Simulation summary

BiCd$_{2}$O$_{2}$(AsO$_{4}$) (Cmc2$_{1}$), holes by r2SCAN+SOC (remark: The holes are so heavy that they may hop rather than move in bands, which the calculation assumes) → peak τ-scaled power factor σS²/τ at 300 K 18 ×10¹⁰ W/(m K² s), peak τ-scaled power factor σS²/τ at 600 K 28 ×10¹⁰ W/(m K² s), peak τ-scaled power factor σS²/τ at 900 K 32 ×10¹⁰ W/(m K² s)
C3H12NNaO8P2 (P-1), electrons by HSE06+SOC → peak τ-scaled power factor σS²/τ at 300 K 5.2 ×10¹⁰ W/(m K² s), peak τ-scaled power factor σS²/τ at 600 K 11 ×10¹⁰ W/(m K² s), peak τ-scaled power factor σS²/τ at 900 K 14 ×10¹⁰ W/(m K² s)
Bi2Ge3O9 (P63/m), holes by HSE06+SOC → peak τ-scaled power factor σS²/τ at 600 K 14 ×10¹⁰ W/(m K² s), peak τ-scaled power factor σS²/τ at 900 K 21 ×10¹⁰ W/(m K² s)
Cu$_{3}$PSe$_{3}$S (Cm), holes by r2SCAN+SOC (remark: The undoped crystal's own electrons and holes change the coefficient by 10 μV/K or more up to 10¹⁹ per cm³ at 600 K and up to 10²⁰ at 900 K, and the second set's often at heavier doping and lower temperature too. Those values, of which some even have their sign reversed, hang on the gap, and on giving electrons and holes the same relaxation time. r2SCAN usually makes a gap too narrow. HSE06 gives these bands a gap of 1.10 eV) → peak τ-scaled power factor σS²/τ at 300 K 21 ×10¹⁰ W/(m K² s), peak τ-scaled power factor σS²/τ at 600 K 63 ×10¹⁰ W/(m K² s), peak τ-scaled power factor σS²/τ at 900 K 92 ×10¹⁰ W/(m K² s)
As$_{2}$Se$_{2}$S (C2/m), holes by r2SCAN+SOC (remark: The undoped crystal's own electrons and holes change the coefficient by 10 μV/K or more up to 10¹⁹ per cm³ at 900 K, and the second set's often at heavier doping and lower temperature too. Those values hang on the gap, and on giving electrons and holes the same relaxation time. r2SCAN usually makes a gap too narrow. HSE06 gives these bands a gap of 1.18 eV) → peak τ-scaled power factor σS²/τ at 300 K 14 ×10¹⁰ W/(m K² s), peak τ-scaled power factor σS²/τ at 600 K 28 ×10¹⁰ W/(m K² s), peak τ-scaled power factor σS²/τ at 900 K 41 ×10¹⁰ W/(m K² s)
BiGeTe3 (C2/m), holes by HSE06+SOC → peak τ-scaled power factor σS²/τ at 300 K 22 ×10¹⁰ W/(m K² s), peak τ-scaled power factor σS²/τ at 600 K 31 ×10¹⁰ W/(m K² s), peak τ-scaled power factor σS²/τ at 900 K 34 ×10¹⁰ W/(m K² s)
Cu$_{2}$HgSiSe$_{2}$S$_{2}$ (C2), electrons in the conduction band by r2SCAN+SOC (remark: The undoped crystal's own electrons and holes change the coefficient by 10 μV/K or more up to 10¹⁸ per cm³ at 600 K and up to 10¹⁹ at 900 K, and the second set's often at heavier doping and lower temperature too. Those values hang on the gap, and on giving electrons and holes the same relaxation time. r2SCAN usually makes a gap too narrow. HSE06 gives these bands a gap of 1.19 eV) → peak τ-scaled power factor σS²/τ at 300 K 5.3 ×10¹⁰ W/(m K² s), peak τ-scaled power factor σS²/τ at 600 K 17 ×10¹⁰ W/(m K² s), peak τ-scaled power factor σS²/τ at 900 K 30 ×10¹⁰ W/(m K² s)
half-Heusler DyAuPb, electrons in the conduction band by hybrid DFT (HSE06) → peak τ-scaled power factor σS²/τ at 300 K 16 ×10¹⁰ W/(m K² s), peak τ-scaled power factor σS²/τ at 600 K 38 ×10¹⁰ W/(m K² s), peak τ-scaled power factor σS²/τ at 900 K 64 ×10¹⁰ W/(m K² s)
Mg$_{2}$Sn$_{2}$As$_{3}$P (C2), holes by r2SCAN+SOC → maximum PF/τ at 300 K with a Seebeck coefficient of at least 100 μV/K in magnitude 8.5 ×10¹⁰ W/(m K² s)
In$_{2}$Se$_{5}$ (Cc), electrons in the conduction band by r2SCAN+SOC → peak τ-scaled power factor σS²/τ at 300 K 4.6 ×10¹⁰ W/(m K² s), peak τ-scaled power factor σS²/τ at 600 K 12 ×10¹⁰ W/(m K² s), peak τ-scaled power factor σS²/τ at 900 K 20 ×10¹⁰ W/(m K² s)
Ba3Mg2Sb4 (C2/m), electrons by HSE06+SOC → peak τ-scaled power factor σS²/τ at 300 K 5.3 ×10¹⁰ W/(m K² s), peak τ-scaled power factor σS²/τ at 600 K 9.3 ×10¹⁰ W/(m K² s), peak τ-scaled power factor σS²/τ at 900 K 13 ×10¹⁰ W/(m K² s)
BaMg$_{3}$TiN$_{4}$ (Cm), holes by r2SCAN+SOC → peak τ-scaled power factor σS²/τ at 300 K 14 ×10¹⁰ W/(m K² s), peak τ-scaled power factor σS²/τ at 600 K 31 ×10¹⁰ W/(m K² s), peak τ-scaled power factor σS²/τ at 900 K 36 ×10¹⁰ W/(m K² s)
sulvanite-type copper tantalum sulfide, electrons in the conduction band by r2SCAN+SOC → peak τ-scaled power factor σS²/τ at 300 K 16 ×10¹⁰ W/(m K² s), peak τ-scaled power factor σS²/τ at 600 K 31 ×10¹⁰ W/(m K² s), peak τ-scaled power factor σS²/τ at 900 K 37 ×10¹⁰ W/(m K² s)
Ag2MgGeTe4 (I-42m), holes by r2SCAN+SOC (remark: The undoped crystal's own electrons and holes change the coefficient by 10 μV/K or more up to 10¹⁸ per cm³ at 300 K, up to 10¹⁹ at 600 K and up to 10²⁰ at 900 K, and the second set's often at heavier doping and lower temperature too. Those values, of which some even have their sign reversed, hang on the gap, and on giving electrons and holes the same relaxation time. r2SCAN usually makes a gap too narrow. HSE06 gives these bands a gap of 0.60 eV) → maximum PF/τ at 300 K with a Seebeck coefficient of at least 100 μV/K in magnitude 5.1 ×10¹⁰ W/(m K² s), maximum PF/τ at 600 K with a Seebeck coefficient of at least 100 μV/K in magnitude 20 ×10¹⁰ W/(m K² s)
MoTeO$_{6}$ (R$\bar{3}$), holes by r2SCAN+SOC → peak τ-scaled power factor σS²/τ at 300 K 21 ×10¹⁰ W/(m K² s), peak τ-scaled power factor σS²/τ at 600 K 43 ×10¹⁰ W/(m K² s), peak τ-scaled power factor σS²/τ at 900 K 56 ×10¹⁰ W/(m K² s)
Ba$_{2}$(NO$_{3}$)(OH)$_{3}$ (P$\bar{6}$2m), electrons in the conduction band by HSE06+SOC (remark: The electrons are so heavy that they may hop rather than move in bands, which the calculation assumes) → peak τ-scaled power factor σS²/τ at 300 K 6.1 ×10¹⁰ W/(m K² s), peak τ-scaled power factor σS²/τ at 600 K 9.7 ×10¹⁰ W/(m K² s), peak τ-scaled power factor σS²/τ at 900 K 11 ×10¹⁰ W/(m K² s)
zircon-type holmium phosphate, electrons in the conduction band by hybrid DFT (HSE06) → peak τ-scaled power factor σS²/τ at 300 K 23 ×10¹⁰ W/(m K² s), peak τ-scaled power factor σS²/τ at 600 K 53 ×10¹⁰ W/(m K² s), peak τ-scaled power factor σS²/τ at 900 K 74 ×10¹⁰ W/(m K² s)
PrSF (P4/nmm), holes by r2SCAN+SOC → peak τ-scaled power factor σS²/τ at 300 K 11 ×10¹⁰ W/(m K² s), peak τ-scaled power factor σS²/τ at 600 K 34 ×10¹⁰ W/(m K² s), peak τ-scaled power factor σS²/τ at 900 K 59 ×10¹⁰ W/(m K² s)
Ag3PO4 (I-42m), holes by r2SCAN+SOC (remark: The undoped crystal's own electrons and holes change the coefficient by 10 μV/K or more up to 10¹⁹ per cm³ at 600 K and up to 10²⁰ at 900 K, and the second set's often at heavier doping and lower temperature too. Those values, of which some even have their sign reversed, hang on the gap, and on giving electrons and holes the same relaxation time. r2SCAN usually makes a gap too narrow. HSE06 gives these bands a gap of 1.64 eV) → peak τ-scaled power factor σS²/τ at 300 K 20 ×10¹⁰ W/(m K² s), peak τ-scaled power factor σS²/τ at 600 K 40 ×10¹⁰ W/(m K² s), peak τ-scaled power factor σS²/τ at 900 K 47 ×10¹⁰ W/(m K² s)
LaTeF (P6$_{3}$/mmc), holes by HSE06+SOC → maximum PF/τ at 300 K with a Seebeck coefficient of at least 100 μV/K in magnitude 2.6 ×10¹⁰ W/(m K² s), maximum PF/τ at 600 K with a Seebeck coefficient of at least 100 μV/K in magnitude 12 ×10¹⁰ W/(m K² s)
K$_{2}$Mg(CO$_{3}$)$_{2}$·4H$_{2}$O (P2$_{1}$/c), electrons in the conduction band by HSE06+SOC → peak τ-scaled power factor σS²/τ at 300 K 3.2 ×10¹⁰ W/(m K² s), peak τ-scaled power factor σS²/τ at 600 K 9.0 ×10¹⁰ W/(m K² s), peak τ-scaled power factor σS²/τ at 900 K 15 ×10¹⁰ W/(m K² s)
half-Heusler HoPtSb, holes by hybrid DFT (HSE06) → peak τ-scaled power factor σS²/τ at 300 K 9.9 ×10¹⁰ W/(m K² s), peak τ-scaled power factor σS²/τ at 600 K 26 ×10¹⁰ W/(m K² s), peak τ-scaled power factor σS²/τ at 900 K 46 ×10¹⁰ W/(m K² s)
RbVO$_{2}$(SeO$_{4}$)·3H$_{2}$O (P2$_{1}$), holes by HSE06+SOC (remark: The holes are so heavy that they may hop rather than move in bands, which the calculation assumes) → peak τ-scaled power factor σS²/τ at 300 K 1.6 ×10¹⁰ W/(m K² s), peak τ-scaled power factor σS²/τ at 600 K 0.93 ×10¹⁰ W/(m K² s), peak τ-scaled power factor σS²/τ at 900 K 0.78 ×10¹⁰ W/(m K² s)
ζ-niobium pentoxide, electrons in the conduction band by r2SCAN+SOC → peak τ-scaled power factor σS²/τ at 300 K 14 ×10¹⁰ W/(m K² s), peak τ-scaled power factor σS²/τ at 600 K 37 ×10¹⁰ W/(m K² s), peak τ-scaled power factor σS²/τ at 900 K 51 ×10¹⁰ W/(m K² s)